Sc3CoPt2 (P4/mmm), +0.75% biaxial strain in the (001) plane by PBEsol+DMFT → γ<sub>el</sub> 15.966 mJ/(mol K²)
Ca4Pt4Ge3 (C2/c) by r²SCAN → E<sub>hull</sub> 0.0 meV atom⁻¹, atomization energy per atom 4.90 eV per atom, DOS at the Fermi level 0.28 per eV per atom, bare linear specific-heat coefficient γ<sub>b</sub> 7.4 mJ/(mol K²), mass density 8.53 g/cm3, spin-orbit-corrected formation energy per atom -0.998 eV per atom